Simulation summary

wurtzite CuI (space group P6₃mc, No. 186), CB electrons by HSE06+SOC => Seebeck coefficient at 600 K and a carrier concentration of 1e+18 cm⁻³ -375 uV/K, Seebeck coefficient at 600 K and a carrier concentration of 1e+19 cm⁻³ -188 uV/K, Seebeck coefficient at 600 K and a carrier concentration of 1e+20 cm⁻³ -59 uV/K